First-principles data

| Crystal | Symmetry | Theory | Result |
|---|---|---|---|
| ZrTi2Co6Ge3 | Immm | PET-OMat-S (machine-learned potential) | volume of the unit cell (Z = 2) 310.9 Å³; volume per atom 12.95 Å³ |
| ScCo6Ga6 | Immm | r2SCAN meta-GGA | volume of the unit cell (26 atoms) 347.4 Å³ |
| A15 Zr$_{3}$Sn | - | DFT (PBEsol) | volume of the unit cell (8 atoms) 172.3 Å³ |
| tetragonal Sn$_{4}$GeSe$_{5}$ | I4 | r2SCAN meta-GGA | volume of the unit cell 534.9 Å³; number of formula units Z 2 |
| skutterudite NiAs$_{3}$ | - | DFT (PBE) | volume of the unit cell 609.5 Å³; number of atoms in the cell 32 |
| beta-Zr | Im-3m | DFT (PBEsol) | volume of the unit cell (2 atoms) 43.42 Å³ |
| tetragonal SrNi$_{2}$As$_{2}$ | I4/mmm | r2SCAN meta-GGA | volume of the unit cell 182.5 Å³; number of atoms in the cell 10; volume per atom 18.25 Å³ |
| trigonal GaAl$_{2}$P$_{2}$As | P3m1 | optB88-vdW | volume of the unit cell (Z = 1) 133.0 Å³; volume per atom 22.17 Å³ |
| rock-salt VN | Fm-3m | r2SCAN meta-GGA | volume of the unit cell 68.92 Å³; number of formula units Z 4; volume per atom 8.615 Å³ |
| AuGaAlP3 | P3m1 | DFT (PBEsol) | volume of the unit cell 122.0 Å³; number of formula units Z 1 |
| orthorhombic AuCuSn$_{8}$ | C222 | AM05 | volume of the unit cell 480.4 Å³; number of formula units Z 2 |
| monoclinic MoF$_{5}$ | C2/m | SCAN | volume of the unit cell 679.7 Å³; number of atoms in the cell 48 |
| NaLiSnF6 | P312 | DFT-LDA | volume of the unit cell (9 atoms) 102.7 Å³ |
| AlZr2Sn | I4/mmm | MACE-MPA-0 (machine-learned potential) | volume of the unit cell (Z = 2) 167.0 Å³; volume per atom 20.88 Å³ |
| tetragonal GdSb$_{2}$ | P4/nmm | DFT (PBEsol) | volume of the unit cell (6 atoms) 162.1 Å³ |
| Be4CdTe5 | I-4m2 | r2SCAN meta-GGA | volume of the unit cell (Z = 2) 498.7 Å³; volume per atom 24.94 Å³ |